Calculated properties

r2SCAN+U predicts that CaMo(BO3)2 in C2/c has a bulk modulus of 120 GPa. DFT-r2SCAN gives yttrium cobalt germanide (Y2CoGe3) in Cm an electrons per atom (filled shells, Ge 4p) of 2.8 and a band centre from the Fermi level (filled shells, Ge 4p) of -3.06 eV. r2SCAN+rVV10 gives barium telluride (BaTe) in P63/mmc a computed band gap of 1.6 eV. DFT-r2SCAN predicts that Sr2ScIr4Ge3 in P-4m2 has a resistivity times mean free path along worst axis of 28.5 ×10⁻¹⁶ Ω m². r2SCAN+rVV10 gives lead chromium oxide (Pb3CrO6) in Cmc21 an electron mass (along c) of 1.5 m_e, an electron mass (along a) of 2.2 m_e and an electron mass (along b) of 2.4 m_e. r2SCAN+rVV10 predicts that cesium sulfide (Cs2S3) in Cmc21 (temperature: 300 K) has a lattice thermal conductivity within one 100 nm grain (a) of 0.57 W/(m K), a lattice thermal conductivity within one 100 nm grain (b) of 0.67 W/(m K) and a lattice thermal conductivity within one 100 nm grain (c) of 0.45 W/(m K). r2SCAN+rVV10 with HSE06 band edges predicts that Li replacing Cd (Li_{Cd}) in ordered Cd0.5Zn0.5Te in P-4m2 (at the allowed chemical potentials that minimize its formation energy) has a formation energy with Fermi level at valence band top (charge +1) of 1.35 eV, a formation energy with Fermi level at valence band top (charge 0) of 0.82 eV and a formation energy with Fermi level at valence band top (charge -1) of 0.89 eV. DFT-HSE06 predicts that CsSrAsO3 in P213 (temperature: 300) has a lattice thermal conductivity in its best direction at 300 K by the Boltzmann equation in HSE06 of 0.63 W/(m K), a mean lattice thermal conductivity with one isotope of each element at 300 K by the Boltzmann equation in HSE06 of 0.63 W/(m K), a share of the heat-carrying phonons' scattering that is by four-phonon collisions at 300 K by the Boltzmann equation in HSE06 of 14.7 %, a free path beyond which half of the heat is carried at 300 K by the Boltzmann equation in HSE06 of 19.6 nm, a lattice thermal conductivity along a at 300 K by the Boltzmann equation in HSE06 of 0.63 W/(m K) and a lattice thermal conductivity along b at 300 K by the Boltzmann equation in HSE06 of 0.63 W/(m K). DFT-HSE06 gives thallium strontium lead oxide (Tl2SrPbO6) in R3 a computed band gap of 1.0 eV. DFT-HSE06 gives NaDy2TaO6 in R3 (remark: 4f levels left out) a computed least direct gap of 5.66 eV. r2SCAN with spin–orbit coupling gives conduction-band electrons in Cu2CdGeTe2S2 in C2 (remark: The undoped crystal's own electrons and holes change the coefficient by 10 μV/K or more up to 10¹⁸ per cm³ at 600 K and up to 10¹⁹ at 900 K, and the second set's often at heavier doping and lower temperature too. Those values hang on the gap, and on giving electrons and holes the same relaxation time. r2SCAN usually makes a gap too narrow. HSE06 gives these bands a gap of 0.97 eV) a Seebeck coefficient at 900 K (doping 1e+18 per cm³) of -180 μV/K, a Seebeck coefficient at 900 K (doping 1e+19 per cm³) of -249 μV/K and a Seebeck coefficient at 900 K (doping 1e+20 per cm³) of -163 μV/K. DFT-r2SCAN predicts that intermetallic Ni8Pt6Al in P-1 has a states at the Fermi level per eV per atom of its element (Ni 3d) of 1.18, a states at the Fermi level per eV per atom of its element (Pt 5d) of 0.59 and a states at the Fermi level per eV per atom of its element (Al 3p) of 0.19. DFT-r2SCAN predicts that intermetallic CaCo2Zn9 in I41/amd has a states at the Fermi level per eV per atom of its element (Ca 3d) of 0.49, a states at the Fermi level per eV per atom of its element (Co 3d) of 0.95 and a states at the Fermi level per eV per atom of its element (Zn 3d) of 0.009. DFT-r2SCAN predicts that intermetallic Ni2Pt in P-1 has a states at Fermi level with spin-orbit coupling of 1.18 per eV per atom and a cohesive energy with spin-orbit coupling of 4.83 eV/atom. DFT-HSE06 gives intermetallic Mn4Co5 in I4/mmm (+3.6% strain along [100], no Poisson relaxation) a computed band gap of 0.0 eV. DFT-HSE06 predicts that vanadium replacing Cu in AgCu2PS4 in Pmn21 has a transition level above valence band (+1/0) of 1.80 eV, a transition level below conduction band (+1/0) of 0.62 eV, a transition level above valence band (0/-3) of 2.13 eV and a transition level below conduction band (0/-3) of 0.29 eV. r2SCAN+U+rVV10 gives rubidium bismuth chromium iodide (RbBiCrI6) in C2 a mean electron mass of 8.60 electron masses. HISS predicts that beta-Co2As2O7 has a largest spin moment on one atom of 2.752 μB. DFT-r2SCAN gives ScTi2Ir2 in Cmcm a net moment of 0.1 μB per atom. DFT-r2SCAN gives iridium palladium germanide (IrPd3Ge4) in Pm a shear modulus of 63.5 GPa, a Young's modulus of 167 GPa, a Poisson ratio of 0.32, a density of 10.4 g/cm³, a hydrostatic bulk modulus of 151 GPa and a universal anisotropy index of 0.70. DFT-HSE06 gives lithium cobalt oxide (Li3Co4O8) in R-3m a computed least direct gap of 2.78 eV. DFT-r2SCAN gives the (110) facet of zirconium aluminum oxide (Zr3Al2O) in P4132 (outermost layer half a layer of Zr2O2, subsurface Zr) a surface energy of 2.1 J/m². OFR2 predicts that yttrium manganese gallium carbide (YMn2Ga2C) in P4/mmm (-1% uniaxial deformation along [100]) has a density of states within about 0.2 eV of the Fermi level of 0.563 states/eV per atom, a spin polarisation near the Fermi level of 23.08 % and a largest spin moment on one atom of 2.701 μB. DFT-HSE06 gives the (001) facet of Gd2OSe2 in Pnma (outermost layer Se, subsurface Gd, Gd, O, Se and Se, from the bulk band edges) a surface electron affinity of 4.0 eV. DFT-r2SCAN gives intermetallic SrZrRh2 in P4/mmm an electrons per atom (filled shells, Zr 4d) of 2.8, a band centre from the Fermi level (filled shells, Zr 4d) of -2.90 eV, an electrons per atom (filled shells, Rh 4d) of 8.6 and a band centre from the Fermi level (filled shells, Rh 4d) of -2.41 eV. DFT-r2SCAN predicts that intermetallic LaCu4Ga6 in P-6m2 (remark: metallic, and in good metals electrons carry most of the heat) has a bulk over shear modulus of 2.45, a longitudinal sound speed of 4.46 km/s, a transverse sound speed of 2.30 km/s, a mean sound speed of 2.57 km/s, a Debye temperature of 304 K and a minimum lattice thermal conductivity of 0.79 W/(m K). DFT-r2SCAN gives the (010) facet of scandium indium telluride (ScInTe3) in Cmc21 a surface ionization energy of 5.5 eV. DFT-r2SCAN predicts that MnRh4Al3 in I4/mmm has a colour CIELAB (L*) of 75, a colour CIELAB (a*) of 0.00, a colour CIELAB (b*) of 4 and a colour CIELAB (C*) of 4. r2SCAN shifted to the HSE06 gap predicts that NdOF in Pnma has a refractive index at 589 nm (along a) of 1.89, a refractive index at 589 nm (along b) of 1.88 and a refractive index at 589 nm (along c) of 1.89. When NdOF (phase not stated) is measured, the refractive index is 1.82 (at 589 nm). DFT-r2SCAN predicts that AgGaGeSe4 in I-4 (cell parameters taken from AgGaSiSe4) has a lowest optical phonon at the zone centre (negative if imaginary) of 48.75 cm⁻¹, a mean electronic relative permittivity of 7.650 and a long-wavelength refractive index (mean over directions) of 2.766. DFT-r2SCAN predicts that F replacing O (F_{O}) in copper oxide (CuO) in P42/mmc (25% F doping) has a density of states within about 0.4 eV of the Fermi level of 0.672 states/eV per atom. DFT-PBEsol predicts that intermetallic Co2AgAl4 in R-3m has a net moment of 0.2 μB per atom.